Computed values

| Compound | Symmetry | Theory | Volume of the unit cell [Å³] | Number of atoms in the cell |
|---|---|---|---|---|
| BaPt2Al2 | P2_1/c | r²SCAN | 457.8 | 20 |